First-principles data

According to r²SCAN+U, FeRe₂O₈ (Pmn2₁) has a magnetic moment per atom of 0.00 Bohr magnetons per atom.